a (211)-oriented antiperovskite La3AlN surface was studied in GGA-PBEsol, where its surface energy σ equals 1.09 J m-2. Within r2SCAN meta-GGA, tetragonal MoCr2Ga in P4_2/mmc, No. 131 is found to have a g(EF) of 0.51 per eV per atom. Within r2SCAN meta-GGA, Ba(SCN)2 in C2/c is found to have a rigidity modulus of 9.9 GPa, a modulus of elasticity of 25.3 GPa, a Poisson's ratio of 0.28, a density of 2.75 g/cc, an incompressibility K of 16.7 GPa and a universal anisotropy index (5G_V/GR + KV/KR − 6) of 1.5. Within r2SCAN meta-GGA, SrLuCuS3 in Cmcm is found to have a distance to the convex hull of 0.0 meV/atom, a cohesive energy of 5.07 eV/atom and a density of 5.55 g/cc. Within SOGGA, monoclinic La4CuPdSn8 in Cm, No. 8 (remark: doubtful: it includes the strain energy of another functional's geometry) is found to have a formation energy of -0.75 eV/atom. Within PET-OMAD-S+D3(BJ) (machine-learned potential), rhombohedral ordered Ga0.75Al0.25P in R3m, No. 160 is found to have a lowest ω_opt(Γ) (< 0 if imaginary) of 59.20 cm^-1, a κl,avg (300 K) of 48.83 W/m-K, a κph(300 K) perpendicular to the c axis of 54.14 W/m-K and an average lattice thermal conductivity of the isotopically pure crystal at 300 K of 50.94 W/m-K. double perovskite Sr2YbSbO6 (T = 600 K) was studied in r2SCAN meta-GGA, where its median heat-carrier MFP equals 14 nm, its median group velocity vg of the heat carriers equals 2.8 km/s and its median relaxation time of heat-carrying phonons equals 4.7 ps. rhombohedral FeAlO3 in R-3, No. 148 was studied in r2SCAN+U, where its rigidity modulus equals 118 GPa and its modulus of elasticity equals 303 GPa. tetragonal Ca2PdAu3Ga4 in P-4m2, No. 115 was studied in r2SCAN meta-GGA, where its average net Bader charge per Ca atom equals 1.46 e, its average net Bader charge per Pd atom equals -0.64 e, its average net Bader charge per Au atom equals -1.20 e and its average net Bader charge per Ga atom equals 0.33 e. tetragonal Mg3Cu2Tl in P4/mmm, No. 123 was studied in HSE06 hybrid DFT, where its lowest ω_opt(Γ) (< 0 if imaginary) equals 50.24 cm^-1. Hole transport in rhombohedral CdGa4Sb4S in R3m, No. 160 was studied in r2SCAN+SOC (remark: The undoped crystal's own electrons and holes change the coefficient by 10 μV/K or more up to 10¹⁸ per cm³ at 600 K and up to 10¹⁹ at 900 K, and the second set's often at heavier doping and lower temperature too. Those values, of which some even have their sign reversed, hang on the gap, and on giving electrons and holes the same relaxation time. r2SCAN usually makes a gap too narrow. HSE06 gives these bands a gap of 0.55 eV), where its peak relaxation-time-normalized power factor at 300 K with S at least 100 μV K⁻¹ in absolute value equals 2.3 ×10¹⁰ W/(m K² s), its peak relaxation-time-normalized power factor at 600 K with S at least 100 μV K⁻¹ in absolute value equals 4.1 ×10¹⁰ W/(m K² s) and its peak relaxation-time-normalized power factor at 900 K with S at least 100 μV K⁻¹ in absolute value equals 15 ×10¹⁰ W/(m K² s). Within r2SCAN+rVV10, monoclinic MnPt2Se6 in C2/m, No. 12 (ferromagnetic (110) sheets with alternating magnetization) is found to have a magnetic moment per atom of 0.00 μB/atom.